DFT results

Co2CaF6 (P-31m) was studied in r2SCAN+U, where its ΘCW equals 23 K.